Calculated properties

- HfMo2SiC4 in P3m1: r²SCAN unit cell volume (8 atoms) 103.3 Å³, volume per atom 12.92 Å³
- cesium copper oxide CsCuO in Cmcm: r²SCAN unit cell volume 313.2 Å³, number of atoms in the cell 12, volume per atom 26.10 Å³
- SiTe2 in Fd-3m: mBEEF unit cell volume 1309 Å³, number of formula units Z 16
- Y2CI2 in R-3m: rVV10 unit cell volume (hexagonal axes, Z = 3) 411.6 Å³